Calculated properties

[r²SCAN+rVV10] DyTb₂K₃Se₆ (space group C2/m): cell volume V (Z = 2) = 685.4 Å³